[DFT (r2SCAN)] (010)-oriented ε-Sn₂Au surface, Sn termination above Au: surface relaxation Δz of the outer Sn atoms (relative to the slab center, outward positive) = -0.29 Å
[DFT (r2SCAN)] Cs₂Na₃TlO₄ (cesium sodium thallium oxide) [No. 14], (001) surface plane, Na termination above Na and O: surface relaxation Δz of the outer Na atoms (relative to the slab center, outward positive) = -0.17 Å
[DFT (r2SCAN)] Mn-Co-Ga compound MnCo₃Ga₂ [No. 65], (110) surface plane, half a layer of Co termination above Ga, Co and Mn: surface relaxation Δz of the outer Co atoms (relative to the slab center, outward positive) = -0.06 Å
[r2SCAN+rVV10] Ga4Sb3As [P-43m], (100) surface, ending in half a plane of SbAs over 2 Ga: surface relaxation Δz of the outer Sb atoms (relative to the slab center, outward positive) = 0.17 Å, surface relaxation Δz of the outer As atoms (relative to the slab center, outward positive) = -0.06 Å
[DFT (r2SCAN)] Mg₂TiRh₅B₂ (magnesium titanium rhodium boride) [No. 127], (110) surface plane, half a layer of Ti termination above MgRh₂: surface relaxation Δz of the outer Ti atoms (relative to the slab center, outward positive) = -0.18 Å
[DFT (r2SCAN)] Sm-Ir compound Sm₅Ir₂ [No. 15], (110) surface plane, Sm termination above Ir: surface relaxation Δz of the outer Sm atoms (relative to the slab center, outward positive) = -0.33 Å
[r2SCAN+U] Na₂CuCrF₇ (sodium copper chromium fluoride) [No. 62], (110) surface plane, half a layer of F termination above F, F, 2 F, 2 F, Na₄Cu₂Cr₂, 2 F, 2 F, F, F, 2 F and F: surface relaxation Δz of the outer F atoms (relative to the slab center, outward positive) = -0.31 Å
[DFT (r2SCAN)] Na3GaF6 [P21/c], (10-1) surface, ending in F over F, F and Na: surface relaxation Δz of the outer F atoms (relative to the slab center, outward positive) = -0.24 Å